Computed values

Crystal  Symmetry  System  observed  Theory  Remark  Computed band gap [eV]
MnO7P2  No. 63  -  -  r²SCAN+U  -  2.12
KSc2Hf5N8  R-3m  -  -  r2SCAN  -  0.00
Al3As4In  No. 215  at 1.5 GPa  -  HSE06  -  2.18
Sc(ClO4)2(OH)·H2O  No. 14  -  -  HSE06  -  6.56
Sr5Au2O8  I4/mmm  -  -  HSE06  -  2.99
AgBiK2  No. 63  -  -  HSE06  -  1.37
Rb2KHoF6  Fm-3m  -  -  HSE06  4f levels left out  8.25
Ba3Cr7La7O30Ti3  No. 1  -  -  r²SCAN+U  -  2.19
Au3Sb  No. 59  -  -  HSE06  -  0.00
AuCuSr  No. 187  -  -  r2SCAN  -  0.00
zinc-blende GeSi  -  +1.5% [110] uniaxial strain  Si0.5Ge0.5 (alloy, amorphous): optical gap = 1.43 eV (film, hydrogenated a-Si,Ge:H, about 50 at.% Ge, magnetron sputtered, Tauc plot)  LDA  -  0.35
Ag2P2Yb  No. 164  keeping the YbZn2P2 lattice  -  WC  -  0.00